Computed values

| formula | space group | theory | remark | result |
|---|---|---|---|---|
| Na2IrF6 | P-31m | PBEsol+SOC | - | total spin moment 0.27 μB/formula unit |
| Li8CoO6 | P63cm | r2SCAN meta-GGA | - | total magnetic moment 5.00 μB per formula unit |
| ilmenite-type TlSbO₃ | - | r2SCAN+rVV10 | - | total magnetic moment 0.00 μB per formula unit |
| VCo | #221 | WC | - | total spin moment 1.82 μB/formula unit |
| LiCoGe₂O₆ | #15 | r2SCAN meta-GGA | - | magnetic moment 0.00 μB per formula unit |
| Sc₂Ni₂N₃Br₃ | #187 | GGA-PBE | another spin order may be lower | total magnetic moment 2.38 μB per formula unit |
| CrSeBr | #59 | HSE06 hybrid DFT | - | net magnetic moment 3.0 μB/formula unit |
| CoPtCuNi | #99 | GGA-PBEsol | another spin order may be lower | total magnetic moment 2.43 μB per formula unit |
| TaTi2VO8 | Cm | r2SCAN meta-GGA | another spin order may be lower | total magnetic moment per formula unit 2.00 μB |
| NaMnZr₂F₁₁ | #12 | GGA-PBE | - | magnetic moment 0.00 μB/formula unit |
| Ru₃CoCu₆Al₂ | #8 | optPBE-vdW | another spin order may be lower | magnetic moment 2.06 μB/formula unit |
| KTiO₂ | #166 | r2SCAN meta-GGA | the magnetic order is undecided | net moment 0.00 μB/formula unit |
| La₂TiVO₆ | #123 | GGA-PBE | another spin order may be lower | total magnetic moment 1.63 μB/formula unit |
| AgMg₁₁Ni₁₂O₂₄ | #8 | r2SCAN+U | the magnetic order is undecided | magnetic moment 5.00 μB per formula unit |
| LuScRh₂ | #225 | r2SCAN meta-GGA | - | total magnetic moment per formula unit 0.00 μB |
| FrMnBr2Cl | Cmcm | DD-PBE0 | not the ground state | net moment per formula unit 5.0 μB |
| TlAl₃P₂S₂ | #119 | rev-vdW-DF2 | - | magnetic moment 0.00 μB per formula unit |
| Mg₂Fe₃Si₃N₈ | #81 | r2SCAN meta-GGA | the magnetic order is undecided | magnetic moment 4.0 μB per formula unit |
| NaMgVO₄ | #148 | r2SCAN meta-GGA | - | net moment 0.00 μB/formula unit |
| Fe₅W₃B₈ | #5 | r2SCAN meta-GGA | another spin order may be lower | total spin moment per formula unit 10.95 μB |
| Sc₂Co₅GaSi₂ | #127 | r2SCAN meta-GGA | - | total spin moment per formula unit 0.00 μB |
| ZrFe₄Si₂ | #136 | HSE06 hybrid DFT | other calculations of this phase find no net moment | magnetic moment 10.97 μB/formula unit |
| Ba2LaRhO6 | C2/m | r2SCAN meta-GGA | - | total magnetic moment 2.0 μB/formula unit |
| LiScRhBi | #216 | GGA-PBEsol | - | net moment per formula unit 0.00 μB |
| Li₂EuGeS₄ | #121 | r2SCAN meta-GGA | other calculations of this phase find no net moment | total magnetic moment 7.00 μB/formula unit |
| Fe6NiRh | Cmmm | r2SCAN meta-GGA | - | magnetic moment per formula unit 19.06 μB |
| Zn₂InCrO₅ | #194 | PBE+U | another spin order may be lower | M_tot per f.u. 3.00 μ_B |
| V3GaC2 | P63/mmc | GGA-PBEsol | - | net moment per formula unit 0.00 μB |
| Na₄Cu₂CrO₆ | #8 | PBE+U | another spin order may be lower | total magnetic moment 4.00 μB per formula unit |
| Zn₅TeSe₄ | #119 | r2SCAN meta-GGA | - | total magnetic moment 0.00 μB per formula unit |
| La₂MgCoTe | #123 | r2SCAN+rVV10 | - | total magnetic moment 0.00 μB per formula unit |
| BeFe₂O₄ | #227 | r2SCAN+U | - | total spin moment 10.00 μB per formula unit |